First-principles data

- YSc4Al3N8 (Pm): DFT (PBE) conventional cell volume 173.9 Å³, number of formula units Z 1
- Cs2RbK3TeS2Se3 (#1): DFT (LDA) unit cell volume (12 atoms) 416.8 Å³
- LaPdSn2Si (#107): PET-MAD-S 1.6 (machine-learned potential) cell volume V 227.8 Å³, number of atoms in the cell 10, volume per atom 22.78 Å³
- IrAgIn2 (#47): SOGGA unit cell volume (Z = 1) 70.52 Å³
- Li3AlS3 (#20): r2SCAN+rVV10 volume of the unit cell 496.2 Å³, number of atoms in the cell 28
- InGa3Al2Sb6 (Cm): MACE-MPA-0 (machine-learned potential) volume of the unit cell (Z = 2) 740.2 Å³, volume per atom 30.84 Å³
- Sr2ScO3Cl (#113): r2SCAN+rVV10 cell volume V (Z = 4) 464.5 Å³
- Cs3Li2SiSe2 (#111): r2SCAN+rVV10 conventional cell volume 998.4 Å³, number of formula units Z 4, volume per atom 31.20 Å³
- Ti2VCN2 (I4/mmm): DFT (PBEsol) unit cell volume (Z = 2) 109.6 Å³
- ordered InP0.4As0.2Sb0.4 (#8): DFT (r2SCAN) unit cell volume 596.1 Å³, number of atoms in the cell 20, volume per atom 29.80 Å³
- Ni3GeS4 (#38): DFT (PBEsol) volume of the unit cell (Z = 2) 261.1 Å³
- Zr4MnPd3 (#123): HISS unit-cell volume (Z = 1) 144.0 Å³, volume per atom 17.99 Å³
- AgAsH4S4 (#5): DFT (r2SCAN) cell volume V (20 atoms) 366.8 Å³, volume per atom 18.34 Å³
- LiV3O8 (P21/m): r2SCAN+D3 unit cell volume 263.5 Å³, number of atoms in the cell 24, volume per atom 10.98 Å³
- CdTe (Pmmn): r2SCAN+rVV10 unit cell volume (Z = 6) 411.7 Å³
- AgCuAu2Sn2 (Cmme): DFT (PBEsol) volume of the conventional unit cell (24 atoms) 451.1 Å³
- RbY2CuS4 (#63): PET-MAD-S 1.6 (machine-learned potential) cell volume V (32 atoms) 751.4 Å³
- Eu4Cl9 (C2/c): r2SCAN+rVV10 unit-cell volume 1345 Å³, number of atoms in the cell 52
- MoMnRuZn (#216): MACE-MPA-0 (machine-learned potential) volume of the unit cell 224.0 Å³, number of formula units Z 4
- NiAuSn2 (#59): DFT (r2SCAN) unit cell volume 160.3 Å³, number of formula units Z 2
- CoTe (cobalt monotelluride) (#194): DFT (r2SCAN) conventional cell volume (Z = 2) 68.84 Å³
- Ta2Co2Ir3Rh (#69): DFT (r2SCAN) cell volume V (32 atoms) 442.2 Å³, volume per atom 13.82 Å³
- La2PdRh (#6): DFT (PBEsol) cell volume V (Z = 1) 94.02 Å³
- InGaB2P4 (#1): DFT (PBEsol) cell volume V 396.0 Å³, number of formula units Z 3, volume per atom 16.50 Å³